Simulation summary

We ran r2SCAN+rVV10 on a-SnGeAsTe (atomic ratio Sn:Ge:As:Te = 15:35:15:35) (remark: a learned potential made the glass) and found that its vibrational entropy at 300 K is 5.35 k_B per atom and its zero-point energy is 22.0 meV/atom.

When a-Si–B–Al–O (25.8 at.% Si, 4.9 at.% B, 4.2 at.% Al and 65.2 at.% O) is calculated with r2SCAN+rVV10 (remark: a learned potential made the glass), the vibrational entropy at 300 K is 1.65 k_B per atom and the zero-point energy is 107 meV/atom.